| crystal | space group | theory | result |
|---|---|---|---|
| Zr3Co4Ge2Si2 | Immm | r²SCAN | volume of the conventional unit cell (Z = 2) 319.4 Å³ |
| rhombohedral W-Co-Ni compound W2Co3Ni3 | R32, no. 155 | r²SCAN | cell volume V (hexagonal axes) 280.6 Å³; number of atoms in the cell 24; volume per atom 11.69 Å³ |
| trigonal Ir-Ag-Cu-Al compound IrAgCu2Al4 | P3m1, no. 156 | PET-OMat-S (machine-learned potential) | cell volume V (8 atoms) 122.5 Å³ |
| monoclinic lanthanum zinc nickel sulfide La2ZnNiS6 | P2_1/c, no. 14 | r2SCAN+rVV10 | cell volume (Z = 4) 809.6 Å³ |